Computed values

Calculations on HfZr$_5$C$_3$O$_2$ in Cm, No. 8 with PBEsol yield a volume per atom of 13 Å3/atom. With r2SCAN, we obtain for HfRh5Zn2 in I4/mmm a ρ × λ (worst axis) of 16.5 ×10⁻¹⁶ Ω m².